- trigonal CoRh₅ (space group P-3m1): DFT (PBEsol) E_VRH 409.9 GPa, C11 532.5 GPa, C12 173.7 GPa, C13 141.7 GPa, C33 541.8 GPa, C44 141.6 GPa